Computed values

SCAN predicts that Mg4SSe2Te (space group #5) (remark: doubtful: it includes the strain energy of another functional's geometry) has an energy relative to the P-4m2 ordering of -1.131 meV atom⁻¹.